First-principles data

At the r²SCAN level, Ti7HfO16 (P1, triclinic) (-1% strain applied along the [001] axis) shows a longest distance from Ti to its first shell of neighbours of 2.098 Å and a mean transverse strain of 0.377 %.